Calculated properties

Mobile holes (h⁺) in chalcopyrite zinc germanium arsenide was studied in HSE06 with spin–orbit coupling, where its (S²σ/τ)_max at T = 300 K equals 7.6 ×10¹⁰ W/(m K² s), its (S²σ/τ)_max at T = 600 K equals 28 ×10¹⁰ W/(m K² s) and its (S²σ/τ)_max at T = 900 K equals 55 ×10¹⁰ W/(m K² s). Conduction electrons in hexagonal molybdenum sulfide selenide (space group P-6m2, No. 187) was studied in HSE06 with spin–orbit coupling, where its (S²σ/τ)_max at T = 300 K equals 8.7 ×10¹⁰ W/(m K² s), its (S²σ/τ)_max at T = 600 K equals 16 ×10¹⁰ W/(m K² s) and its (S²σ/τ)_max at T = 900 K equals 23 ×10¹⁰ W/(m K² s). Conduction electrons in TlSe-type In₀.₅Ga₀.₅Te (space group I4/mcm, No. 140) was studied in HSE06 with spin–orbit coupling, where its (S²σ/τ)_max at T = 300 K equals 8.2 ×10¹⁰ W/(m K² s), its (S²σ/τ)_max at T = 600 K equals 25 ×10¹⁰ W/(m K² s) and its (S²σ/τ)_max at T = 900 K equals 43 ×10¹⁰ W/(m K² s). Conduction electrons in monoclinic WAlO₄ (space group C2/m, No. 12) was studied in HSE06 with spin–orbit coupling, where its (S²σ/τ)_max at T = 300 K equals 16 ×10¹⁰ W/(m K² s), its (S²σ/τ)_max at T = 600 K equals 27 ×10¹⁰ W/(m K² s) and its (S²σ/τ)_max at T = 900 K equals 33 ×10¹⁰ W/(m K² s). Within HSE06 with spin–orbit coupling, conduction electrons in rhombohedral ordered GeTe₀.₂₅Se₀.₇₅ (space group R3m, No. 160) is found to have a max. power factor/τ (Seebeck magnitude ≥ 100 μV/K, T = 300 K) of 4.0 ×10¹⁰ W/(m K² s), a max. power factor/τ (Seebeck magnitude ≥ 100 μV/K, T = 600 K) of 19 ×10¹⁰ W/(m K² s) and a max. power factor/τ (Seebeck magnitude ≥ 100 μV/K, T = 900 K) of 46 ×10¹⁰ W/(m K² s). Within r2SCAN with spin–orbit coupling, electrons in MgAl2O4 (space group Cmcm) is found to have a (S²σ/τ)_max at T = 300 K of 2.6 ×10¹⁰ W/(m K² s), a (S²σ/τ)_max at T = 600 K of 7.2 ×10¹⁰ W/(m K² s) and a (S²σ/τ)_max at T = 900 K of 13 ×10¹⁰ W/(m K² s). Conduction electrons in rhombohedral TaLi₆KO₆ (space group R-3m, No. 166) was studied in HSE06 with spin–orbit coupling, where its (S²σ/τ)_max at T = 300 K equals 13 ×10¹⁰ W/(m K² s), its (S²σ/τ)_max at T = 600 K equals 13 ×10¹⁰ W/(m K² s) and its (S²σ/τ)_max at T = 900 K equals 11 ×10¹⁰ W/(m K² s). Within HSE06 with spin–orbit coupling, conduction electrons in tetragonal AlInMgS₄ (space group I-4, No. 82) is found to have a (S²σ/τ)_max at T = 300 K of 2.2 ×10¹⁰ W/(m K² s), a (S²σ/τ)_max at T = 600 K of 6.0 ×10¹⁰ W/(m K² s) and a (S²σ/τ)_max at T = 900 K of 11 ×10¹⁰ W/(m K² s).